Crystal, Symmetry, Method, Result
cubic perovskite cesium lead fluoride, -, DFT-PBE, unit cell volume (5 atoms) 119.8 Å³
lanthanum tantalate (LaTaO4), P2/c, DFT (LDA), conventional cell volume 158.7 Å³; number of atoms in the cell 12; volume per atom 13.23 Å³
SrCuN, P42/mmc, MACE-MPA-0 (machine-learned potential), volume of the conventional unit cell (6 atoms) 105.3 Å³; volume per atom 17.55 Å³
TaRa2Li3N4, C2/c, DFT-r2SCAN, unit-cell volume (Z = 4) 649.2 Å³
RhPt, R-3m, DFT-r2SCAN, volume of the conventional unit cell (hexagonal axes) 87.11 Å³; number of atoms in the cell 6; volume per atom 14.52 Å³
CuIrSc2, Immm, DFT-HSE06, cell volume (8 atoms) 134.7 Å³
CrCa3N4, Pbca, DFT-r2SCAN, unit cell volume 937.0 Å³; number of atoms in the cell 64
MnCuRbS2, I-4m2, DFT-r2SCAN, volume of the conventional unit cell (10 atoms) 214.4 Å³